Computed values

At the r²SCAN level, CaRhRuO6 (calcium rhodium ruthenium oxide) (space group P-31c, no. 163) shows a magnetic moment of 0.00 μB per atom.
At the r2SCAN + spin-orbit coupling level, electrons in pyrite-type OsS2 (space group Pa-3) (remark: The undoped crystal's own electrons and holes change the coefficient by 10 μV/K or more up to 10¹⁹ per cm³ at 300 K, up to 10¹⁹ at 600 K and up to 10²⁰ at 900 K, and the second set's often at heavier doping and lower temperature too. Those values hang on the gap, and on giving electrons and holes the same relaxation time. r2SCAN usually makes a gap too narrow. HSE06 gives these bands a gap of 0.67 eV) shows a Seebeck coefficient at 300 K (doping 1e+18 per cm³) of -101 μV/K, a Seebeck coefficient at 300 K (doping 1e+19 per cm³) of -114 μV/K and a Seebeck coefficient at 300 K (doping 1e+20 per cm³) of -38 μV/K.
At the r²SCAN level, the (1 0 0) face of rock salt CsF (outermost layer CsF, subsurface CsF, from the bulk band edges) shows a surface ionization energy of 5.88 eV.
According to HSE06, SrCaZrTiO6 (space group F-43m, no. 216) has a theoretical band gap of 4.02 eV.
According to r2SCAN with HSE06 band edges, the ScGa/c-BN(110) interface (remark: this method failed its lab check) has an electron barrier of 3.04 eV and a hole barrier of 2.74 eV.
According to r²SCAN, YNiGe (yttrium nickel germanide) (space group Pnma, no. 62) has an elastic constant (C44) of 80.8 GPa, an elastic constant (C55) of 67.3 GPa and an elastic constant (C66) of 60.4 GPa.
According to r²SCAN, LaCuTa2O7Cl (space group P4/mmm, no. 123) has a magnetic moment of 0.08 μB per atom.
According to LDA, a neutral Sn antisite on the Zr site (Sn_{Zr}) in a sheet of ZrSnS4 (zirconium tin sulfide) (36-atom host supercell, chemical potentials taken from the elemental phases) (remark: doubtful: it includes the strain energy of another functional's geometry) has a formation energy of 4.04 eV.
According to DD-r2SCANH, Zn substituting for Cd (site 2 of 2) in Cd2AlBiO6 (space group R3) (1 in 8) has a theoretical gap between filled and empty levels of 2.853 eV.
According to r²SCAN, intermetallic VMoFe2 (space group P4/mmm, no. 123) has a shear modulus of 84.7 GPa, a Young's modulus of 217 GPa, a Poisson ratio of 0.28, a density of 8.12 g/cm³, a hydrostatic bulk modulus of 167 GPa and a universal anisotropy index of 0.11.
At the r²SCAN level, Gd3SbO7 (space group Cmcm, no. 63) (at T = 300 K) shows a median free path (heat carriers) of 9.6 nm, a median speed (heat carriers) of 3.0 km/s and a median lifetime (heat carriers) of 3.2 ps.
At the HSE06 level, intermetallic TiNbCr4 (space group F-43m, no. 216) shows a volume of 13.2 Å³ per atom.
At the HSE06 level, PbCu3InS4 (lead copper indium sulfide) (space group Ama2, no. 40) (in the BaCu3InS4 lattice) shows a theoretical band gap of 1.76 eV.
At the r²SCAN level, RbK2PtO4 (space group I-4m2) shows a cohesive energy with spin-orbit coupling of 3.60 eV/atom.
According to HSE06, Rb2Cd2PdCl8 (space group C2/m) has a theoretical band gap of 3.39 eV.
At the r²SCAN level, Zn2Sn2AsP3 (space group C2) shows a vibrational free energy (50 K) of 37 meV/atom, a vibrational free energy (100 K) of 34 meV/atom, a vibrational free energy (200 K) of 17 meV/atom, a vibrational free energy (298 K) of -11 meV/atom, a vibrational free energy (600 K) of -136 meV/atom and a vibrational free energy (1000 K) of -361 meV/atom.